Simulation summary

At the r²SCAN level, orthorhombic Ag3Cr2O8 (Cmce, #64) shows an energy above hull of 23 meV/atom, a cohesive energy of 4.14 eV/atom, a states at Fermi level of 0.29 per eV per atom, an unenhanced Sommerfeld coefficient of 8.8 mJ/(mol K²) and a density of 5.28 g/cm³.
At the r²SCAN level, BaCF (C2/m) shows a vibrational entropy (50 K) of 10.8 J/(mol K), a vibrational entropy (100 K) of 32.4 J/(mol K), a vibrational entropy (200 K) of 69.6 J/(mol K), a vibrational entropy (298 K) of 95.1 J/(mol K), a vibrational entropy (600 K) of 143.1 J/(mol K) and a vibrational entropy (1000 K) of 179.7 J/(mol K).
At the r2SCAN+rVV10 level, a-Al0.38Si0.31B0.16Mg0.15OxNy (N/(N+O) = 0.3) (remark: a learned potential made the glass) shows a vibrational entropy at 300 K of 1.54 k_B per atom and a zero-point energy of 102 meV/atom.
At the r²SCAN level, hexagonal ScCu6Ga4 (P-6m2, #187) shows an energy above hull of 74 meV/atom, a cohesive energy of 3.71 eV/atom, a states at Fermi level of 0.32 per eV per atom, an unenhanced Sommerfeld coefficient of 8.4 mJ/(mol K²) and a density of 7.49 g/cm³.
According to r²SCAN, tetragonal BiCu2O4 (I4_1/a, #88) has a vibrational entropy (50 K) of 14.0 J/(mol K), a vibrational entropy (100 K) of 44.8 J/(mol K), a vibrational entropy (200 K) of 107.1 J/(mol K), a vibrational entropy (298 K) of 158.2 J/(mol K), a vibrational entropy (600 K) of 266.7 J/(mol K) and a vibrational entropy (1000 K) of 352.8 J/(mol K).
According to PBEsol+DMFT at 600 K with a fixed double counting, hexagonal GdNi4B (P6/mmm, #191) has a magnetic ions' share of the states at the poorer edge of the gap by DMFT, taken as 0 if there is no gap or a wide band sets it of 0.00 % and an electronic heat capacity coefficient by DMFT of 6.06 mJ/(mol K²).
At the PBEsol+DMFT level, tetragonal Co5PdCu2O2 (I4/mmm, #139) shows an electronic heat capacity coefficient γ of 279.0 mJ/(mol K²).
According to r²SCAN, cubic AgPdTe (F-43m, #216) has an energy above hull of 69 meV/atom, a cohesive energy of 3.27 eV/atom, a states at Fermi level of 0.47 per eV per atom, an unenhanced Sommerfeld coefficient of 3.33 mJ/(mol K²), a density of 8.79 g/cm³ and a formation energy with spin-orbit coupling of -0.178 eV/atom.
At the PBEsol+DMFT level, L21 NbCo2Al shows an electronic heat capacity coefficient γ of 25.520 mJ/(mol K²).
According to r2SCAN+U, double perovskite Sr2FeIrO6 (P2_1/c, #14) has an energy above hull of 0.0 meV/atom, a states at Fermi level of 0.23 per eV per atom, an unenhanced Sommerfeld coefficient of 5.5 mJ/(mol K²), a density of 7.08 g/cm³ and a formation energy with spin-orbit coupling of -2.170 eV/atom.
According to r²SCAN, monoclinic LaYMg (C2/m, #12) has an energy above hull of 58 meV/atom, a cohesive energy of 3.28 eV/atom, a states at Fermi level of 0.84 per eV per atom, an unenhanced Sommerfeld coefficient of 5.97 mJ/(mol K²) and a density of 4.41 g/cm³.
According to r2SCAN+U, tetragonal Sr3Fe2O4Cl2 (I4/mmm, #139) has a vibrational entropy (50 K) of 22 J/(mol K), a vibrational entropy (100 K) of 89 J/(mol K), a vibrational entropy (200 K) of 213 J/(mol K), a vibrational entropy (298 K) of 305 J/(mol K), a vibrational entropy (600 K) of 484 J/(mol K) and a vibrational entropy (1000 K) of 622 J/(mol K).
At the r²SCAN level, monoclinic Pb3(AsO4)2 (P2_1/c, #14) shows an isochoric heat capacity (50 K) of 90 J/(mol K), an isochoric heat capacity (100 K) of 152 J/(mol K), an isochoric heat capacity (200 K) of 220 J/(mol K), an isochoric heat capacity (298 K) of 256 J/(mol K), an isochoric heat capacity (600 K) of 300 J/(mol K) and an isochoric heat capacity (1000 K) of 315 J/(mol K). As measured, Pb3(AsO4)2 (phase not stated) has a heat capacity of 65.5 cal/(mol K) (286 to 370 K).
According to PBEsol+DMFT, tetragonal BaVCoP2 (I-4m2, #119) has an electronic heat capacity coefficient γ of 21.635 mJ/(mol K²).
According to r2SCAN+U, tetragonal TlBa2CuHgO5 (I4mm, #107) has an energy above hull of 78 meV/atom, a states at Fermi level of 0.16 per eV per atom, an unenhanced Sommerfeld coefficient of 3.8 mJ/(mol K²), a density of 7.77 g/cm³ and a formation energy with spin-orbit coupling of -1.599 eV/atom.
At the PBEsol+DMFT level, tetragonal RuCu4Ni4 (I4/mmm, #139) shows an electronic heat capacity coefficient γ of 80.514 mJ/(mol K²).
According to r²SCAN, monoclinic V2Se (C2/m, #12) has an energy above hull of 115 meV/atom, a cohesive energy of 4.55 eV/atom, a states at Fermi level of 0.50 per eV per atom, an unenhanced Sommerfeld coefficient of 3.57 mJ/(mol K²) and a density of 6.29 g/cm³.
According to PBEsol+DMFT, the (110) surface of WNi2 (Immm) (4.2 Å film) has an electronic heat capacity coefficient γ of 7.575 mJ/(mol K²).
According to r²SCAN, Y2RhAs2 (P63/mmc) has an energy above hull of 92 meV/atom, a cohesive energy of 5.28 eV/atom, a states at Fermi level of 0.56 per eV per atom, an unenhanced Sommerfeld coefficient of 6.65 mJ/(mol K²) and a density of 6.51 g/cm³.
According to r²SCAN, monoclinic Hf2ZrBi (P2_1/m, #11) has an energy above hull of 0.0 meV/atom, a cohesive energy of 5.43 eV/atom, a states at Fermi level of 0.81 per eV per atom, an unenhanced Sommerfeld coefficient of 7.64 mJ/(mol K²), a density of 11.61 g/cm³ and a formation energy with spin-orbit coupling of -0.235 eV/atom.
At the r²SCAN level, rhombohedral Ba2Pd6SbAs (R-3m, #166) shows an energy above hull of 48 meV/atom, a cohesive energy of 4.12 eV/atom, a states at Fermi level of 0.52 per eV per atom, an unenhanced Sommerfeld coefficient of 12.3 mJ/(mol K²), a density of 8.02 g/cm³ and a formation energy with spin-orbit coupling of -0.701 eV/atom.
According to r²SCAN, cubic Laves phase TaCo2 has an isochoric heat capacity (50 K) of 18.0 J/(mol K), an isochoric heat capacity (100 K) of 42.6 J/(mol K), an isochoric heat capacity (200 K) of 63.0 J/(mol K), an isochoric heat capacity (298 K) of 69.0 J/(mol K), an isochoric heat capacity (600 K) of 73.2 J/(mol K) and an isochoric heat capacity (1000 K) of 74.4 J/(mol K).
According to PBEsol+DMFT, cubic VPd3 (Pm-3m, #221) (+2.25% uniaxial deformation along [111], cell otherwise fixed) (remark: not the ground state) has an electronic heat capacity coefficient γ of 76.48 mJ/(mol K²).
According to PBEsol+DMFT, tetragonal TiPd2Sn (I4/mmm, #139) has an electronic heat capacity coefficient γ of 5.640 mJ/(mol K²).
According to r2SCAN+rVV10, amorphous As5Te80Se15 (remark: a learned potential made the glass) has a vibrational entropy at 300 K of 6.11 k_B per atom and a zero-point energy of 17.3 meV/atom.
At the r²SCAN level, rhombohedral MnSbS2 (R-3m, #166) shows an energy above hull of 144 meV/atom, a cohesive energy of 3.46 eV/atom, a states at Fermi level of 0.47 per eV per atom, an unenhanced Sommerfeld coefficient of 4.40 mJ/(mol K²), a density of 4.67 g/cm³ and a formation energy with spin-orbit coupling of -0.541 eV/atom.
At the PBEsol with the coupling to phonons level, rock-salt ZrN (Fm-3m) shows a Sommerfeld coefficient γ of 2.58 mJ/(mol K²). In the lab, it shows a Sommerfeld coefficient of 2.66 mJ/(mol K²) (B1, low-temperature specific heat).
According to r²SCAN, La8RhIr3Au3 (R-3m) has an energy above hull of 34 meV/atom, a cohesive energy of 5.38 eV/atom, a states at Fermi level of 0.46 per eV per atom, an unenhanced Sommerfeld coefficient of 16.4 mJ/(mol K²), a density of 8.90 g/cm³ and a formation energy with spin-orbit coupling of -0.793 eV/atom.
At the r²SCAN level, Ta3WMo (P-1) shows an energy above hull of 27 meV/atom, a cohesive energy of 7.61 eV/atom, a states at Fermi level of 0.81 per eV per atom, an unenhanced Sommerfeld coefficient of 9.50 mJ/(mol K²), a density of 16.06 g/cm³ and a formation energy with spin-orbit coupling of -0.113 eV/atom.
According to r²SCAN, Y5ScAg4 (P4/mmm) has an energy above hull of 24 meV/atom, a cohesive energy of 3.85 eV/atom, a states at Fermi level of 0.72 per eV per atom, an unenhanced Sommerfeld coefficient of 17.0 mJ/(mol K²) and a density of 6.10 g/cm³.
At the r2SCAN, harmonic, at constant volume level, rhombohedral Ti5Si2N3 (R-3m, #166) (element: Si) shows a harmonic heat capacity at 298 K by r2SCAN of 193 J/(mol K).
According to PBEsol+DMFT, Mn2Al (P-62m) has an electronic heat capacity coefficient γ of 44.76 mJ/(mol K²).